{"formula": "FeTa3N", "sg": "Cmcm, #63", "xc": "DFT (r2SCAN)", "net spin moment [μB/atom]": 0.0}
{"formula": "NiAu2Te2", "sg": "Ibam", "xc": "DFT (r2SCAN)", "net spin moment [μB/atom]": 0.0}
{"formula": "Li5Si2B12", "sg": "Amm2", "xc": "DFT (r2SCAN)", "net spin moment [μB/atom]": 0.0}
{"formula": "Ni2MnY2Si5", "sg": "Ibam, #72", "xc": "DFT (r2SCAN)", "net spin moment [μB/atom]": 0.0}
{"formula": "CoMn4V3", "sg": "P4/mmm, #123", "xc": "DFT (r2SCAN)", "net spin moment [μB/atom]": 0.7}
{"formula": "Co5Si3", "sg": "Cmmm, #65", "case": "lattice fixed to that of Co5Ge3", "xc": "DFT (LDA)", "net spin moment [μB/atom]": 0.0}
{"formula": "PuB2", "sg": "P6/mmm", "xc": "DFT (r2SCAN)", "net spin moment [μB/atom]": 0.0}
{"formula": "Th3Sr2Ge3C", "sg": "P63/mcm, #193", "xc": "DFT (r2SCAN)", "net spin moment [μB/atom]": 0.0}
{"formula": "lead nickel vanadate", "sg": "I41cd, #110", "xc": "r²SCANh", "net spin moment [μB/atom]": 0.0}
{"formula": "LiCa3OsO6", "sg": "R-3c", "xc": "r²SCANh", "remark": "in its own antiferromagnetic order", "net spin moment [μB/atom]": 0.0}
{"formula": "CeIrCoO6", "sg": "P312", "xc": "hybrid DFT (HSE06)", "net spin moment [μB/atom]": 0.2}
{"formula": "Fe15Pt", "sg": "Pm-3m, #221", "xc": "DFT (r2SCAN)", "net spin moment [μB/atom]": 2.6}
{"formula": "CrNdS3", "sg": "P21/c, #14", "xc": "DFT (r2SCAN)", "remark": "4f moments left out", "net spin moment [μB/atom]": 0.0}
{"formula": "Fe2PtMnNi4", "sg": "P4/mmm", "xc": "hybrid DFT (HSE06)", "net spin moment [μB/atom]": 1.7}
{"formula": "ZrZnCl6", "sg": "P-31c, #163", "xc": "r²SCAN+rVV10", "net spin moment [μB/atom]": 0.0}
{"formula": "Sc10B2Br15", "sg": "P-1", "xc": "DFT (r2SCAN)", "net spin moment [μB/atom]": 0.0}
{"formula": "AlZr6Ge", "sg": "C2, #5", "xc": "DFT (r2SCAN)", "net spin moment [μB/atom]": 0.0}
{"formula": "NpCe2Tl3Se6", "sg": "C2/m, #12", "xc": "r²SCAN+rVV10", "net spin moment [μB/atom]": 0.5}
{"formula": "MnCs2O3", "sg": "Cmcm, #63", "xc": "r²SCAN+U", "remark": "the magnetic order is undecided", "net spin moment [μB/atom]": 0.5}
{"formula": "PdNiCo4Y6", "sg": "I4/mmm, #139", "case": "under uniaxial strain of +1.2% in the [100] direction", "xc": "DFT (r2SCAN)", "net spin moment [μB/atom]": 0.2}
{"formula": "CoTiGe", "sg": "P-62m, #189", "case": "biaxially strained by +3.6% in the (0001) plane, cell otherwise fixed", "xc": "BEEF-vdW", "net spin moment [μB/atom]": 0.2}
{"formula": "TiFe2S4", "sg": "P-3m1, #164", "xc": "DFT (r2SCAN)", "remark": "the magnetic order is undecided", "net spin moment [μB/atom]": 0.0}
{"formula": "SnAgNa2Cl8", "sg": "P-1, #2", "xc": "r²SCAN+rVV10", "net spin moment [μB/atom]": 0.0}
{"formula": "PdBiSr2O6", "sg": "P21/c, #14", "xc": "DFT (r2SCAN)", "net spin moment [μB/atom]": 0.0}